Calculated properties

compound  space group  functional  result
Ag2P2TeS5  #8  PBE  unit cell volume 521.7 Å³; number of atoms in the cell 20; volume per atom 26.08 Å³
CeIn3 intermetallic  #221  PBEsol  cell volume 98.72 Å³; number of formula units Z 1
Au2C3S3  #12  r²SCAN  volume of the conventional unit cell (32 atoms) 569.3 Å³; volume per atom 17.79 Å³
Mg5Ni2Si4 (magnesium nickel silicide)  #12  r²SCAN  unit cell volume 360.4 Å³; number of formula units Z 2
Sn3Br4I2  #164  rev-vdW-DF2  volume of the conventional unit cell 327.7 Å³; number of formula units Z 1; volume per atom 36.42 Å³
CoAgTe4 (cobalt silver telluride)  #14  PBE  unit cell volume 300.3 Å³; number of formula units Z 2; volume per atom 25.02 Å³
CsRbSnBr2Cl4  #119  LDA  cell volume 515.9 Å³; number of atoms in the cell 18
WGe (tungsten germanide)  #51  SevenNet-l3i5 (machine-learned potential)  unit cell volume 61.23 Å³; number of atoms in the cell 4
Sr5Al intermetallic  #155  PBEsol  unit cell volume (hexagonal axes) 766.0 Å³; number of formula units Z 3; volume per atom 42.56 Å³
Ba4Ir intermetallic  #141  r2SCAN+rVV10  volume of the unit cell 936.6 Å³; number of atoms in the cell 20
CuAgHgSnS4  #82  LDA  cell volume (16 atoms) 347.1 Å³
Sc4Ag2ZnGa intermetallic  #166  r²SCAN  unit cell volume (hexagonal axes, Z = 3) 464.6 Å³
β-tin Ge  #141  r²SCAN  volume of the conventional unit cell (4 atoms) 74.86 Å³
Sc2IrCoGa4 intermetallic  #38  SG4  conventional cell volume (Z = 2) 253.0 Å³
Tm2Mo2C3 (thulium molybdenum carbide)  #12  r²SCAN  conventional cell volume (Z = 2) 200.2 Å³
In2VO5 (indium vanadium oxide)  #63  r²SCAN  unit cell volume (32 atoms) 420.5 Å³
Ta3V2Mo4 intermetallic  #164  r²SCAN  cell volume V 142.1 Å³; number of atoms in the cell 9; volume per atom 15.79 Å³
YSc2InP (yttrium scandium indium phosphide)  #123  SevenNet-0 (machine-learned potential)  conventional cell volume 128.1 Å³; number of formula units Z 1
RaCa2Sb2 (radium calcium antimonide)  #164  HSE06  volume of the unit cell (Z = 1) 202.6 Å³; volume per atom 40.53 Å³
Li3Pd2H4 (lithium palladium hydride)  #12  r²SCAN  unit cell volume 167.6 Å³; number of atoms in the cell 18; volume per atom 9.310 Å³
CdO (cadmium oxide)  #216  PBEsol+D3  unit cell volume 127.9 Å³; number of atoms in the cell 8; volume per atom 15.98 Å³
Fr2NaLiS2 (francium sodium lithium sulfide)  #115  HSE06  conventional cell volume 178.4 Å³; number of atoms in the cell 6; volume per atom 29.74 Å³
InAl3SbAs3  #1  PBEsol  unit cell volume 409.1 Å³; number of formula units Z 2; volume per atom 25.57 Å³
AlInGaBAs4  #6  PBEsol+D4  conventional cell volume (8 atoms) 167.7 Å³
CuCl2  Cmc21  HSE06+D3  unit cell volume (24 atoms) 487.4 Å³
Mg4SSe2Te  P-4m2  PBEsol  cell volume (8 atoms) 214.4 Å³
YAlSi2O7  C2  r2SCAN+rVV10  cell volume (Z = 2) 238.4 Å³
HfZrNb2O8 (hafnium zirconium niobium oxide)  #121  RPBE  unit cell volume (24 atoms) 273.7 Å³
PbSn3Se2S2  #65  SOGGA11  conventional cell volume 401.6 Å³; number of formula units Z 2; volume per atom 25.10 Å³
SrNb2Se4  Pmmn  r²SCAN  unit cell volume (Z = 4) 673.7 Å³; volume per atom 24.06 Å³
Sr3MnTiO7 (strontium manganese titanium oxide)  #107  r2SCAN+U  volume of the unit cell 300.2 Å³; number of atoms in the cell 24; volume per atom 12.51 Å³
Nb2Mo5W intermetallic  #139  r²SCAN  volume of the unit cell 258.8 Å³; number of formula units Z 2